Task: estimate the BEEF-vdW result for tetragonal Ta2CrMn [P4/mmm, no. 123].
Answer: unit cell volume 58.62 Å³ and number of formula units Z 1